Computed values

AlP (001) contacted by YIr2 by r2SCAN with HSE06 band edges (remark: this method failed its lab check) -> n-type barrier height 0.53 eV, p-type barrier height 1.73 eV
P63/mmc MnAs(10-10) on P42/mnm MgF2(100) by r2SCAN+rVV10 with HSE06 band edges (remark: this method failed a lab check: a barrier's change between two metals on one substrate) -> n-type barrier height 3.11 eV, p-type barrier height 6.52 eV
AlAs (001) contacted by Al by r2SCAN with HSE06 band edges (remark: this method failed a lab check: a barrier's change between two contacts on one III–V crystal; this method failed a lab check: a barrier's change between two nitrides or other such compounds on Si or Ge) -> n-type barrier height 0.86 eV, p-type barrier height 1.13 eV; vs measured: Al on AlAs: Schottky barrier for electrons = 0.83 eV (single crystal, film, (100) face, MBE (3x2) surface), Schottky barrier for holes = 1.11 eV (single crystal, film, (100) face, MBE (3x2) surface)
GaN with an a-Ta0.7Sc0.3O1.6N0.4 overlayer by r2SCAN with hybrid band edges (remark: a learned potential made the glass; this method failed a lab check: barrier for electrons) -> conduction-band offset ΔE_c (Ta0.7Sc0.3O1.6N0.4 minus GaN) 1.18 eV
NbS2/MoSi2N4 monolayer junction by r2SCAN+rVV10 with HSE06 band edges (remark: this method failed a lab check: a barrier's change between two contacts, against spectra) -> n-type barrier height 1.97 eV, p-type barrier height 0.404 eV
BePd on GaN(0001) by r2SCAN with HSE06 band edges (remark: this method failed its lab check) -> n-type barrier height 0.55 eV, p-type barrier height 2.60 eV
Zn(0001) on BaF2(110) (fluorite structure) by r2SCAN+rVV10 with HSE06 band edges -> n-type barrier height 3.26 eV
GaP (100) contacted by K by r2SCAN with HSE06 band edges (remark: this method failed a lab check: a barrier's change between two contacts on one III–V crystal; this method failed a lab check: a barrier's change between two nitrides or other such compounds on Si or Ge) -> n-type barrier height 0.729 eV, p-type barrier height 1.51 eV
WC-type MoP (0001)/hexagonal AlN (11-20) contact, lattice match 2 by r2SCAN+rVV10 with HSE06 band edges (remark: this method failed a lab check: a barrier's change between two metals on one substrate) -> n-type barrier height 2.56 eV, p-type barrier height 3.08 eV
P4/mmm BaNb7O9(001) on Fm-3m ZrO2(111) by r2SCAN+rVV10 with HSE06 band edges (remark: this method failed a lab check: a barrier's change between two metals on one substrate) -> n-type barrier height 0.82 eV, p-type barrier height 4.18 eV
amorphous Ga2O3 on InGaAs2 by r2SCAN with hybrid band edges (remark: a learned potential made the glass; this method failed its lab check) -> conduction-band offset ΔE_c (Ga2O3 minus InGaAs2) 0.755 eV, valence-band offset ΔE_v (barrier for holes from InGaAs2 into Ga2O3) 3.411 eV
ZnSe (110) contacted by RuGa by r2SCAN with HSE06 band edges (remark: this method failed its lab check) -> n-type barrier height 1.04 eV, p-type barrier height 1.25 eV
P63/mmc C(0001) on Fm-3m CdF2(111) by r2SCAN+rVV10 with HSE06 band edges (remark: this method failed a lab check: a barrier's change between two metals on one substrate) -> n-type barrier height 0.501 eV, p-type barrier height 4.72 eV
monolayer WSe2 on Zn(0001) by r2SCAN+rVV10 with HSE06 band edges (remark: this method failed a lab check: a barrier's change between two contacts, against spectra) -> n-type barrier height 0.767 eV, p-type barrier height 0.982 eV
GaN with an a-Ti0.6Si0.4O1.45N0.36 overlayer by r2SCAN with hybrid band edges (remark: a learned potential made the glass; this method failed a lab check: barrier for electrons) -> conduction-band offset ΔE_c (Ti0.6Si0.4O1.45N0.36 minus GaN) 1.096 eV
InAlAs2 (001) contacted by Zr2Cu by r2SCAN with HSE06 band edges (remark: this method failed its lab check) -> n-type barrier height 0.42 eV, p-type barrier height 0.94 eV
P63/mmc Mg(0001) on P21/c Ba3P14(011) by r2SCAN+rVV10 with HSE06 band edges (remark: this method failed a lab check: a barrier's change between two metals on one substrate) -> n-type barrier height 0.609 eV, p-type barrier height 1.83 eV
Ir (111)/ZrO2 (110) (polar orthorhombic hafnia structure) by r2SCAN+rVV10 with HSE06 band edges -> n-type barrier height 2.63 eV
Al(001) on MgO(110) (rock salt structure) by r2SCAN+rVV10 with HSE06 band edges -> n-type barrier height 2.19 eV
Ba (110)/CaO (110) (rock salt type) by r2SCAN+rVV10 with HSE06 band edges -> n-type barrier height 1.05 eV
LaIr2 on Ge(001) by r2SCAN with HSE06 band edges (remark: this method failed its lab check) -> n-type barrier height 0.36 eV, p-type barrier height 0.30 eV
F-terminated diamond (111) contacted by RhSi by r2SCAN with HSE06 band edges (remark: this method failed its lab check) -> n-type barrier height 1.23 eV, p-type barrier height 4.07 eV
GaN (0001) contacted by TiCo2 by r2SCAN with HSE06 band edges (remark: this method failed its lab check) -> n-type barrier height 0.78 eV, p-type barrier height 2.38 eV
I4/m Nb5Te4(100) on Ia-3 Lu2O3(110) by r2SCAN+rVV10 with HSE06 band edges (remark: this method failed a lab check: a barrier's change between two metals on one substrate) -> n-type barrier height 2.26 eV, p-type barrier height 3.45 eV